| compound | symmetry | theory | long-wavelength limit of the optical refractive index n∞ | ion-clamped dielectric constant | refractive index at 589 nm | long-wavelength Δn | 589 nm birefringence | Vd |
|---|---|---|---|---|---|---|---|---|
| C6H3ClF3NO | P2_1/c, monoclinic | r²SCAN+rVV10 shifted to the HSE06 gap | 1.72 | 2.94 | 1.76 | 0.379 | 0.439 | 19 |
| C4H2Cl2O3 | P-1, triclinic | r²SCAN+rVV10 shifted to the HSE06 gap | 1.73 | 2.99 | 1.76 | 0.109 | 0.126 | 28 |